[r²SCAN] CaMgFeH6 (No. 216): unit cell volume (Z = 4) = 298.8 Å³
[GGA-PBEsol] MgHgSe2 (No. 33): volume of the conventional unit cell = 439.2 Å³, number of formula units Z = 4, volume per atom = 27.45 Å³